Simulation summary

- SrCa2Zn2Ga2 (space group R-3m): PET-OMAD-S (machine-learned potential) cell volume (hexagonal axes, 21 atoms) 521.4 Å³
- Cu2MgSiO4 (space group P-3m1): SevenNet-l3i5 (machine-learned potential) cell volume 86.98 Å³, number of atoms in the cell 8
- CdZr₃ (space group Pm3̄m): MS2 cell volume (Z = 1) 86.88 Å³
- NH₂S₃Cl₄ (space group P1): r²SCAN+D4 cell volume (20 atoms) 444.2 Å³, volume per atom 22.21 Å³
- hexagonal WC (space group P6̄m2): PBE cell volume (Z = 1) 21.07 Å³
- ZnMgTeSe (space group R3m): r²SCAN+rVV10 cell volume (hexagonal axes) 329.2 Å³, number of atoms in the cell 12
- Mg₃₁CuO₃₂ (space group Pm3̄m): r²SCAN cell volume (Z = 1) 595.2 Å³
- CrFeB₇C (space group Pm): MACE-MPA-0 (machine-learned potential) cell volume (Z = 1) 71.31 Å³, volume per atom 7.131 Å³
- ilmenite TiCdO₃: LDA cell volume (hexagonal axes, 30 atoms) 342.9 Å³
- ThCo (space group I41/amd): r²SCAN+rVV10 cell volume 321.9 Å³, number of formula units Z 8, volume per atom 20.12 Å³
- Mo₂Ag₂O₇ (space group P1̄): r²SCAN cell volume (Z = 2) 297.3 Å³, volume per atom 13.51 Å³
- SrCaO2 (space group P4/mmm): MS-B86bl cell volume 64.89 Å³, number of formula units Z 1, volume per atom 16.22 Å³
- TcSr₂O₄ (space group I4/mmm): r²SCAN cell volume 195.3 Å³, number of formula units Z 2
- SbAsO4 (space group I41/a): PBEsol0 cell volume 282.3 Å³, number of atoms in the cell 24
- Pd₂Ba (space group P6/mmm): r²SCAN cell volume 77.99 Å³, number of formula units Z 1
- Ti₂GeSi (space group Amm2): r²SCAN cell volume (8 atoms) 122.6 Å³, volume per atom 15.33 Å³
- Ca4Ir4RuAu3 (space group P2/m): r²SCAN cell volume (Z = 1) 226.1 Å³, volume per atom 18.84 Å³
- AlSbO₃ (space group R3m): r²SCAN cell volume (hexagonal axes) 170.1 Å³, number of atoms in the cell 15, volume per atom 11.34 Å³
- GaCuCl₄ (space group Cmmm): PBE+D3(BJ) cell volume 249.9 Å³, number of atoms in the cell 12
- ZnAgLuPr (space group P4mm): PBEsol cell volume (4 atoms) 88.71 Å³
- ZnHgCdMg₂S₅ (space group Cm): LDA cell volume (20 atoms) 448.2 Å³
- rock-salt ScS (space group Fm-3m): vdW-DF-C09 cell volume 137.6 Å³, number of formula units Z 4, volume per atom 17.20 Å³
- Mo₃Nb₂O₁₄ (space group Imm2): r²SCAN+rVV10 cell volume (Z = 2) 502.7 Å³
- Cr₂B (space group I4/mcm): HSE06 cell volume (Z = 4) 108.6 Å³, volume per atom 9.051 Å³
- YAlO₃ (space group P3m1): PET-OMAD-S+D3(BJ) (machine-learned potential) cell volume 57.19 Å³, number of atoms in the cell 5
- LuLiFr₂I₆ (space group Fm3̄m): r²SCAN+rVV10 cell volume (40 atoms) 1652 Å³
- Ga₂IrV₄Zr (space group I4/mmm): r²SCAN cell volume 232.1 Å³, number of formula units Z 2
- Mn₆Si₂B (space group P6̄2m): PBEsol cell volume 93.15 Å³, number of atoms in the cell 9
- Hg₂Zn₂S₃Se (space group Pm): r²SCAN cell volume 186.2 Å³, number of formula units Z 1, volume per atom 23.28 Å³
- wurtzite GaSb (space group P63mc): PBEsol cell volume (4 atoms) 114.2 Å³, volume per atom 28.55 Å³
- Zr₂CN (space group P3m1): PBEsol cell volume (12 atoms) 147.6 Å³
- MnLaSi₂ (space group Cmcm): r²SCAN cell volume 314.1 Å³, number of formula units Z 4